Computed values

| Compound | Space group | System | Functional | Result |
|---|---|---|---|---|
| monoclinic Cu$_{2}$CoSiO$_{5}$ | C2/m | - | r2SCAN+U | gap slope with pressure 1.3 meV/GPa; calculated gap slope with log volume -0.15 eV; calculated least direct gap slope with log volume -0.11 eV; log moment slope with log volume 0.07; hydrostatic bulk modulus 117 GPa |
| La$_{3}$TaO$_{7}$ (110)/ε-GaSe (0001) interface | - | - | r2SCAN+rVV10 | work of separation 0.298 J/m²; shortest distance across 2.94 Å; interface dipole -0.214 eV |
| Sr2Ag3Zn5 | Ibam | - | r2SCAN meta-GGA | formation energy -0.21 eV/atom |
| triclinic BaPd(IO$_{3}$)$_{4}$ | P1 | - | DFT (PBE) | formation energy -0.67 eV/atom |
| orthorhombic TaCoAs$_{2}$ | Pnma | - | r2SCAN+rVV10 | volume 15.3 Å³/atom |
| orthorhombic Ru$_{5}$RhAl$_{6}$ | Cmmm | - | r2SCAN meta-GGA | formation energy -0.80 eV/atom |
| tetragonal Al$_{2}$CS | I$\bar{4}$2d | - | r2SCAN meta-GGA | refractive indices for light polarised (across c) 2.475; refractive indices for light polarised (along c) 2.411 |
| rhombohedral CdAl$_{4}$Sb$_{4}$S | R3m | (01$\bar{1}$20) slab, a half layer of CdS termination above Al$_{4}$Sb$_{4}$ | r2SCAN+rVV10 | work function 4.51 eV |
| monoclinic TaPd$_{2}$Pt$_{4}$ | C2/m | - | r2SCAN meta-GGA | shear modulus 83.9 GPa; Young's modulus 227 GPa; Poisson ratio 0.35; density 18.2 g/cm³; hydrostatic bulk modulus 252 GPa; universal anisotropy index 0.65 |
| Ga2Al3P2As3 | R3m | - | r2SCAN meta-GGA | density 3.858 g/cm³; mean distance to the nearest neighbour 2.400 Å; lattice constant a 3.952 Å; lattice constant c 48.41 Å; mean distance from the Ga site to its 4 nearest neighbours 2.416 Å |
| monoclinic C$_{14}$H$_{20}$FNOS | P2$_{1}$ | - | r2SCAN+rVV10 | shear modulus 5.0 GPa; Young's modulus 13.1 GPa; Poisson ratio 0.30; density 1.35 g/cm³; hydrostatic bulk modulus 11.0 GPa; universal anisotropy index 0.44 |
| Ba2Gd2Co4O11 | P2/m | - | r2SCAN+U | nearest neighbours (Co–O) 1.81 Å; nearest neighbours (Gd–O) 2.47 Å; nearest neighbours (Ba–O) 2.76 Å |